Calculated properties

Task: estimate the r2SCAN+rVV10 result for ZrLa2Te5 (Pnma).
Answer: energy above the convex hull 0.0 meV per atom, cohesion energy 4.95 eV per atom, density 6.79 g cm⁻³ and SOC-corrected formation energy -1.574 eV per atom

Task: estimate the DFT-r2SCAN result for perovskite strontium hafnium sulfide.
Answer: energy above the convex hull 7 meV per atom, cohesion energy 5.49 eV per atom, density 5.17 g cm⁻³ and SOC-corrected formation energy -2.089 eV per atom

Q: What does r2SCAN+rVV10 give for Na2PbInBr5 (Cmc21)?
A: The energy above the convex hull is 80 meV per atom, the cohesion energy is 2.95 eV per atom, the density is 4.34 g cm⁻³ and the SOC-corrected formation energy is -1.206 eV per atom.

Q: What does r2SCAN+U give for PuIn2KCl6 (C2)?
A: The energy above the convex hull is 43 meV per atom and the density is 3.51 g cm⁻³.

Q: What does DFT-r2SCAN give for Na2TlInO4 (P2/m)?
A: The energy above the convex hull is 6 meV per atom, the cohesion energy is 3.79 eV per atom, the density is 6.90 g cm⁻³ and the SOC-corrected formation energy is -1.528 eV per atom.

Q: What does r2SCAN+rVV10 give for Hg2BiI2 (P-1)?
A: The energy above the convex hull is 14 meV per atom, the cohesion energy is 1.65 eV per atom, the density is 7.96 g cm⁻³ and the SOC-corrected formation energy is -0.231 eV per atom.

Q: What does DFT-r2SCAN give for TaPtCuO6 (P4_2nm)?
A: The energy above the convex hull is 50 meV per atom, the cohesion energy is 5.38 eV per atom, the density is 9.13 g cm⁻³ and the SOC-corrected formation energy is -1.545 eV per atom.

Task: estimate the DFT-r2SCAN result for sulvanite-type copper niobium selenide.
Answer: energy above the convex hull 0.0 meV per atom, cohesion energy 4.14 eV per atom and density 5.48 g cm⁻³

Q: What does DFT-r2SCAN give for magnesium gallate (MgGa2O4) (Cm)?
A: The energy above the convex hull is 17 meV per atom, the cohesion energy is 5.05 eV per atom and the density is 5.31 g cm⁻³.
In the lab, MgGa2O4 (spinel, Fd-3m) shows a density of 5.298 g/cm³ (X-ray density).

Q: What does DFT-r2SCAN give for Ta2TiO6 (C2/m)?
A: The energy above the convex hull is 37 meV per atom, the cohesion energy is 7.21 eV per atom, the density is 8.13 g cm⁻³ and the cohesion energy calculated with SO coupling is 7.11 eV per atom.

Q: What does r2SCAN+rVV10 give for CdNa3K3Br8 (R-3m)?
A: The energy above the convex hull is 22 meV per atom, the cohesion energy is 3.00 eV per atom and the density is 3.32 g cm⁻³.

Q: What does DFT-r2SCAN give for V2Cu2BaO8 (I-42d)?
A: The energy above the convex hull is 1 meV per atom, the cohesion energy is 5.44 eV per atom and the density is 4.93 g cm⁻³.

Q: What does r2SCAN+rVV10 give for C8H12N2O3 (P-1)?
A: The energy above the convex hull is 200 meV per atom, the cohesion energy is 4.62 eV per atom and the density is 1.46 g cm⁻³.

Task: estimate the DFT-r2SCAN result for SrS3O9 (P2_1).
Answer: energy above the convex hull 21 meV per atom, cohesion energy 4.51 eV per atom and density 2.85 g cm⁻³

Task: estimate the DFT-r2SCAN result for CsYBeF6 (P21/m).
Answer: energy above the convex hull 0.0 meV per atom, cohesion energy 5.43 eV per atom and density 4.33 g cm⁻³

Task: estimate the DFT-r2SCAN result for UK2TeO7 (P2_1/c).
Answer: energy above the convex hull 0.0 meV per atom, cohesion energy 4.94 eV per atom, density 5.33 g cm⁻³ and SOC-corrected formation energy -2.284 eV per atom